crystal  symmetry  theory  energy of mixing from LiNiH3 and MgNiH3 in the Pm-3m structure [meV/atom]
Ni3Mg2LiH9  #164  RPA@r2SCAN  -30.93